Calculated properties

Calculations on triclinic NaBaP3O9·3H2O in P-1, No. 2 with r²SCAN shifted to the HSE06 gap yield an onset of direct absorption at 1 per μm of 7.86 eV, a theoretical onset above band gap of 0.64 eV, an onset of direct absorption at 10 per μm of 8.97 eV, a direct absorption at 589 nm of 0.00 per μm and an efficiency of an ideal solar cell 0.5 μm thick by direct absorption of 0.0 %.